* Fe3Co3Si2 (P-4m2): r²SCAN+rVV10 density 7.72 g/cm³, energy above competing phases -18 meV/atom, cohesive energy 5.32 eV/atom, states at Fermi level 0.19 per eV per atom
* tetragonal V5B2Te (I4/mcm, #140): r2SCAN magnetic moment 0.00 μB/atom
* hexagonal Hf2Zr3Sb4 (P63/mcm, #193): r2SCAN density 9.37 g/cm³, cohesive energy 5.12 eV/atom, states at Fermi level 0.64 per eV per atom
* ullmannite-type IrSbSe: r²SCAN+rVV10 formation energy -0.55 eV/atom
* tetragonal Pt2AuCd3 (P4/mmm, #123): r2SCAN magnetic moment 0.00 μB/atom
* tetragonal Y3Si2F (P-4m2, #115): PBE density of states within about 0.4 eV of the Fermi level 0.671 states/eV per atom
* rhombohedral K4Cu3Sn20 (R3, #146): r²SCAN+rVV10 calculated band gap 0.00 eV
* hexagonal NaHgSb (P63mc, #186): r²SCAN+rVV10 density 7.46 g/cm³, cohesive energy 1.90 eV/atom, states at Fermi level 0.038 per eV per atom
* orthorhombic YIrBe (Pnma, #62): r2SCAN magnetic moment 0.00 μB/atom
* wurtzite carborundum, (10-10) biaxial strain, ε = +3%: PBE calculated smallest direct gap 3.822 eV [measured: unstrained SiC (3C, F-43m): smallest direct gap 6.0 eV (298 K)]
* monoclinic Tl3CuBrCl4 (C2/c, #15): r²SCAN+rVV10 (remark: the magnetic order is undecided) magnetic moment 0.11 μB/atom
* Mg2Ir5CuB2 (P4/mbm): r2SCAN magnetic moment 0.00 μB/atom
* Ba2VO4 (I4/mmm): r²SCAN+U density 6.10 g/cm³
* orthorhombic Nb2IrCu (Pmm2, #25): PBE formation energy -0.22 eV/atom
* tetragonal SrLa2Cu2O6 (I4/mmm, #139): r2SCAN density 6.66 g/cm³, energy above competing phases 8 meV/atom, cohesive energy 5.66 eV/atom
* cubic RbK2FeF6 (Fm-3m, #225), start: r²SCAN: G0W0@r²SCAN band gap by G0W0 from r2SCAN 6.80 eV, least direct gap within one spin by G0W0 from r2SCAN 8.01 eV, splitting of the conduction edge between the spins by G0W0 from r2SCAN 0.94 eV, splitting of the valence edge between the spins by G0W0 from r2SCAN 2.13 eV